First-principles data

[HSE06] hexagonal Mn3Ge: volume of the unit cell = 132.3 Å³, number of formula units Z = 2
[r²SCAN] Pt2NiCuAl4 (space group #38): cell volume (16 atoms) = 214.3 Å³
[r²SCAN] Pd2AgS4 (space group #10): unit cell volume (14 atoms) = 270.3 Å³
[OFR2] Fe6Al3VSi2 (space group #65): volume of the unit cell (Z = 2) = 261.8 Å³
[AM05] Ba2ZnSeO6 (space group Fm-3m): unit-cell volume (40 atoms) = 503.6 Å³, volume per atom = 12.59 Å³
[r²SCAN] BaCaTe2 (space group #123): volume of the unit cell (4 atoms) = 155.6 Å³
[r²SCAN] Hf2TiN2 (space group #12): unit cell volume (20 atoms) = 260.4 Å³
[PBEsol] MoNbRuCu (space group #10): volume of the unit cell (Z = 1) = 57.53 Å³
[r2SCAN+U] BaMo2O4 (space group #11): unit cell volume (Z = 2) = 218.0 Å³
[r²SCAN] DyNiSn (space group #62): cell volume = 240.7 Å³, number of formula units Z = 4
[r²SCAN] PtAg2 (space group P-3m1): cell volume V = 48.96 Å³, number of formula units Z = 1, volume per atom = 16.32 Å³
[PET-OMAD-S (machine-learned potential)] BaPI (space group #9): volume of the unit cell (12 atoms) = 411.9 Å³